First-principles data

| compound | functional | remark | film's through-thickness static dielectric constant κ |
|---|---|---|---|
| HfO2(011) [Pbca] grown on fcc Al(111) | r²SCAN+rVV10 | this method missed its lab check | 20.1 |
| hexagonal BN(0001) grown on 1L SnS2 | r²SCAN+rVV10 | this method missed its lab check | 3.25 |